When CuAsTe (Pnma, #62) is calculated with r2SCAN, the average Te 3d5/2 screening shift is 0.52 eV.